Computed values

- ZrCs3TeBr5 [Cmmm, No. 65]: r²SCAN+rVV10 unit cell volume (40 atoms) 1636 Å³, volume per atom 40.90 Å³